formula	symmetry	system	theory	remark	result
Sn5TeS4	C2/m	holes	r²SCAN + spin-orbit coupling	The undoped crystal's own electrons and holes change the coefficient by 10 μV/K or more up to 10¹⁹ per cm³ at 300 K, up to 10¹⁹ at 600 K and up to 10²⁰ at 900 K, and the second set's often at heavier doping and lower temperature too. Those values hang on the gap, and on giving electrons and holes the same relaxation time. r2SCAN can close a real gap. HSE06 gives these bands no gap	Seebeck coefficient at 600 K (doping 1e+19 per cm³) 65 μV/K; Seebeck coefficient at 600 K (doping 1e+20 per cm³) 104 μV/K
Ag3AsO4	C2/c	valence-band holes	r²SCAN + spin-orbit coupling	The undoped crystal's own electrons and holes change the coefficient by 10 μV/K or more up to 10¹⁹ per cm³ at 600 K and up to 10²⁰ at 900 K, and the second set's often at heavier doping and lower temperature too. Those values, of which some even have their sign reversed, hang on the gap, and on giving electrons and holes the same relaxation time. r2SCAN usually makes a gap too narrow. HSE06 gives these bands a gap of 1.28 eV	Seebeck coefficient at 600 K (doping 1e+18 per cm³) -210 μV/K; Seebeck coefficient at 600 K (doping 1e+19 per cm³) 151 μV/K; Seebeck coefficient at 600 K (doping 1e+20 per cm³) 318 μV/K; Seebeck coefficient at 600 K (doping 1e+21 per cm³) 135 μV/K
olivine-type MgAl2S4	-	valence-band holes	HSE06 + spin-orbit coupling	-	Seebeck coefficient at 600 K (doping 1e+18 per cm³) 752 μV/K; Seebeck coefficient at 600 K (doping 1e+19 per cm³) 554 μV/K; Seebeck coefficient at 600 K (doping 1e+20 per cm³) 357 μV/K; Seebeck coefficient at 600 K (doping 1e+21 per cm³) 168 μV/K
lanthanum palladium phosphide (LaPdP)	P6_3/mmc	valence-band holes	HSE06 + spin-orbit coupling	-	Seebeck coefficient at 600 K (doping 1e+18 per cm³) -9 μV/K; Seebeck coefficient at 600 K (doping 1e+19 per cm³) -8 μV/K; Seebeck coefficient at 600 K (doping 1e+20 per cm³) -5 μV/K; Seebeck coefficient at 600 K (doping 1e+21 per cm³) 25 μV/K